Computed values

Q: What does r²SCAN shifted to the HSE06 gap give for monoclinic SrCdB<sub>2</sub>O<sub>5</sub> [C2/c]?
A: The n(589 nm) at 47° from c is 1.74, the refractive index n<sub>b</sub> at 589 nm is 1.74 and the n (λ = 589 nm, E at 37° to a) is 1.76.